formula & space group & method & computed bandgap [eV] \\
\hline
cubic K$_3$CsBr$_4$ & Im-3m & HSE06@PBE & 4.9 \\